Crystal	Space group	Method	Im ε$_{inter}$ at ħω = 3 eV	Im ε$_{inter}$ at ħω = 5 eV
LaMgSi2	I41/amd	r2SCAN	16	8.0